| Crystal | Symmetry | Case | Method | Formation energy per atom [eV atom⁻¹] |
|---|---|---|---|---|
| tetragonal K2RuSbO6 | P4/mmm | - | r2SCAN | -1.51 |
| hexagonal Li3Pt2BC | P-6m2 | - | r2SCAN+rVV10 | -0.53 |
| monoclinic AgCrTiS4 | P2/m | - | r2SCAN | -1.05 |
| orthorhombic ordered Zr0.75Ti0.25N | Cmmm | - | PBE | -1.71 |
| monoclinic Ba8PdP | C2/m | spin polarisation off | r2SCAN | -0.35 |
| rhombohedral (NO)(BrF6) | R3 | - | r2SCAN+D4 | -0.83 |
| orthorhombic Cd3SnAs2Te2 | Pmc2_1 | - | PBEsol | -0.21 |
| tetragonal LiNiGe | P4/nmm | - | r2SCAN | -0.34 |
| Ac2CoMnO6 | P4/mmm | - | r2SCAN+U | -2.81 |
| monoclinic cobalt(III) oxide | Pm | - | r2SCAN+U | -1.05 |
| RaBr2 | P42/mnm | - | r2SCAN+rVV10 | -2.34 |
| tetragonal TaMo2 | I4/mmm | - | PET-OMAD-S (machine-learned potential) | -0.15 |
| tetragonal Ti2HfCN2 | I4mm | - | PBEsol | -1.60 |
| cubic Fe2CuGe | F-43m | - | r2SCAN | 0.07 |
| cubic RbCuBr3 | Pm-3m | - | PBEsol | -0.89 |
| monoclinic erbium oxyhydroxide | - | - | r2SCAN | -2.91 |
| tetragonal CsKHfO3 | I4mm | - | r2SCAN | -2.62 |
| orthorhombic K2CoSe2 | Immm | - | PBEsol | -0.69 |
| Chevrel-phase lanthanum molybdenum sulfide | - | - | PBE | -0.97 |
| cubic MgPd2Pb | Fm-3m | - | r2SCAN | -0.47 |
| tetragonal lithium lutetium fluoride | I4_1/a | - | PBEsol | -3.71 |
| tetragonal KNa2Cl7 | I4/mmm | - | r2SCAN+rVV10 | -1.32 |
| orthorhombic Hg2(BF4)F | Imm2 | - | rev-vdW-DF2 | -2.10 |
| Hf2Ni3Si8 | Amm2 | - | r2SCAN | -0.45 |
| hexagonal TaOs3 | P6_3/mmc | - | PBE | -0.14 |
| tetragonal SrMnRuAs2 | P4/nmm | - | r2SCAN | -0.84 |
| rhombohedral BiSnTe2 | R-3m | - | r2SCAN+rVV10 | -0.14 |
| rhombohedral sodium indate | R-3m | - | HSE06 | -1.68 |
| tetragonal Fr2PdBr2Cl2 | I4/mmm | - | r2SCAN+rVV10 | -1.49 |
| ScAlN2 | P4/mmm | - | PET-OMAD-S (machine-learned potential) | -1.57 |
| K2PtP2 | Cmcm | - | r2SCAN | -0.43 |
| orthorhombic SrNb3O6 | Immm | - | r2SCAN | -2.84 |